Calculated properties

## orthorhombic sodium lithium mercury bromide (Na₂LiHgBr₅) [Cmc2₁]
r2SCAN+rVV10 results
energy above the convex hull: 46 meV atom⁻¹
E_coh: 2.66 eV atom⁻¹
mass density: 4.53 g/cm3
spin-orbit-corrected formation energy per atom: -1.316 eV atom⁻¹